| crystal | symmetry | theory | result |
|---|---|---|---|
| BaMgBiF | P4/nmm | r2SCAN shifted to the HSE06 gap with spin–orbit coupling | calculated onset above band gap 0.82 eV; onset of direct absorption at 10 per μm 2.46 eV; direct absorption at 589 nm 2.4 per μm; efficiency of an ideal solar cell 0.5 μm thick by direct absorption 13.7 % |
| rhombohedral CaSnI | R-3m | r2SCAN+rVV10 shifted to the HSE06 gap | calculated onset above band gap 0.68 eV; onset of direct absorption at 10 per μm 1.97 eV; direct absorption at 589 nm 15 per μm; efficiency of an ideal solar cell 0.5 μm thick by direct absorption 15.3 % |
| trigonal TlPd2Se3 | P-3m1 | r2SCAN shifted to the HSE06 gap | calculated onset above band gap 0.12 eV; onset of direct absorption at 10 per μm 1.09 eV; direct absorption at 589 nm 59 per μm; efficiency of an ideal solar cell 0.5 μm thick by direct absorption 16.1 % |
| tetragonal AgBi2CuO2Se2 | P-4m2 | r2SCAN shifted to the HSE06 gap with spin–orbit coupling | calculated onset above band gap 0.22 eV; onset of direct absorption at 10 per μm 1.70 eV; direct absorption at 589 nm 30 per μm; efficiency of an ideal solar cell 0.5 μm thick by direct absorption 24.0 % |
| monoclinic KAc2NpO6(O2) | P2/m | r2SCAN shifted to the HSE06 gap | calculated onset above band gap 0.66 eV; onset of direct absorption at 10 per μm 3.33 eV; direct absorption at 589 nm 0.00 per μm; efficiency of an ideal solar cell 0.5 μm thick by direct absorption 4.1 % |
| Ba2LaMnTe5 | Cmc21 | r2SCAN+rVV10 shifted to the HSE06 gap | calculated onset above band gap 0.05 eV; onset of direct absorption at 10 per μm 0.96 eV; efficiency of an ideal solar cell 0.5 μm thick by direct absorption 23.1 % |
| LaRhIrO6 | P-31c | r2SCAN shifted to the HSE06 gap | calculated onset above band gap 0.19 eV; onset of direct absorption at 10 per μm 1.28 eV; efficiency of an ideal solar cell 0.5 μm thick by direct absorption 25.4 % |
| orthorhombic Ba2MnScS5 | Cmc21 | r2SCAN+rVV10 shifted to the HSE06 gap | calculated onset above band gap 0.11 eV; onset of direct absorption at 10 per μm 1.14 eV; direct absorption at 589 nm 12 per μm; efficiency of an ideal solar cell 0.5 μm thick by direct absorption 27.5 % |